Calculated properties

zinc chloride (ZnCl₂) [P4₂/nmc, tetragonal], evaluated at temperature T = 300 K by r2SCAN+rVV10 → median vg (heat carriers, highest-κ direction) 1.9 km/s, median lifetime of heat-carrying phonons along the direction of highest thermal conductivity 3.9 ps
Ce₄TiO₄S₄ [C2/m, monoclinic] by r2SCAN meta-GGA → magnetic moment per atom 0.0 Bohr magnetons per atom
Mg3ZnO4 [Pm-3m], (310) surface by r2SCAN+rVV10 → surface energy σ 1.7 J/m2
LaPd₆Si₆ [Ibam, orthorhombic] by r2SCAN meta-GGA → mean imaginary part of the interband dielectric function from 800 to 2500 nm 33
ZnPt₂O₆ [P-31m, trigonal] by r2SCAN meta-GGA → ε2 at 3 eV excluding the intraband (Drude) term 4.2, ε2 at 5 eV excluding the intraband (Drude) term 8.9
SrPtAs2O5 [Cm] by r2SCAN meta-GGA → mean atomic volume 16 A^3/atom
monolayer SnSe2 on Mg(10-10) by r2SCAN+rVV10 (remark: the sheet didn't stay whole) → work of separation without relaxation 7.579 J/m2, interlayer distance -0.447 Å, WF of the contact 3.716 eV, vacuum-level shift ΔE_vac upon sheet adsorption 0.966 eV
In₆SnI₈ [R-3, rhombohedral] by r2SCAN+rVV10 → Sn–I nearest-neighbor distance 3.15 Å, In–I nearest-neighbor distance 3.31 Å
La8AgGa2 [C2/m] by r2SCAN meta-GGA → ΔHf -0.3 eV per atom
MgHgS₂ [P3m1, trigonal] by r2SCAN meta-GGA → mean linear CTE at 300 K 4.4 10⁻⁶/K, average linear CTE (300–1000 K) 5.3 10⁻⁶/K, fully quasi-harmonic thermal expansion coefficient at 300 K 4.6 10⁻⁶/K, thermodynamic Gruneisen parameter (300 K) 0.50, rate of pressure rise with temperature at constant volume at 300 K 0.77 MPa/K, ZPE-induced relative change in equilibrium volume 0.51 % of volume
thallium tetrachloroaluminate (TlAlCl₄) [Pnma, orthorhombic] by r2SCAN+rVV10 shifted to the HSE06 gap → refractive index at 589 nm for light polarized along a 1.83, index of refraction along b at a wavelength of 589 nm 1.79, index of refraction along c at a wavelength of 589 nm 1.80
Na₂HgSnCl₆ [R3, rhombohedral] by PET-MAD-S 1.6 (machine-learned potential) → lowest Γ-point phonon frequency excluding acoustic modes (imaginary reported as negative) 43.01 cm⁻¹